First-principles data

1. BaPt3In2 (P6/mmm): r²SCAN In quadrupolar coupling constant CQ (absolute value) 246 MHz, frequency of the uppermost In NQR line 41.0 MHz
2. Cr2MoF8 (C2/m): r2SCAN+U G-modulus 29.3 GPa, elastic modulus 77.8 GPa, Poisson ratio (ν) 0.33, density 4.20 g cm⁻³, hydrostatic bulk modulus 72.3 GPa, A^U 2.4
3. Ca3Cu2Sn2P4 (P-3m1): r2SCAN+rVV10 imaginary part of the dielectric constant due to interband transitions at 0.5 eV 0.45, imaginary part of the dielectric constant due to interband transitions at 0.75 eV 0.11, imaginary part of the dielectric constant due to interband transitions at 1 eV 0.08, imaginary part of the dielectric constant due to interband transitions at 1.25 eV 0.39, imaginary part of the dielectric constant due to interband transitions at 1.5 eV 1.3, imaginary part of the dielectric constant due to interband transitions at 2 eV 5.1
4. RaMg2SeS2 (Immm): PET-MAD-S 1.6 (machine-learned potential) (remark: without LO-TO splitting) ω_max(Γ) 313 cm^-1
5. wurtzite InP (P63mc), +3% shear strain between [11-20] and [0001]: PET-OMAD-S (machine-learned potential) wavenumber of the lowest-lying optical phonon at the Brillouin zone centre (negative if imaginary) 52.80 cm^-1
6. Ti2TaZn2 (I4/mmm): r²SCAN density 8.42 g cm⁻³
7. Ta3NbS6 (P6322): HSE06 phonon MFP at 50% of cumulative κL at 300 K from the HSE06 Boltzmann transport equation 195.4 nm, relative contribution of four-phonon processes to the scattering of heat-carrying modes at 300 K, from the Boltzmann transport equation with HSE06 3.1 %
8. La2Sc3In2N7 (R3m), on the lattice of Y2Sc3In2N7: r²SCAN wavenumber of the lowest-lying optical phonon at the Brillouin zone centre (negative if imaginary) 52.18 cm^-1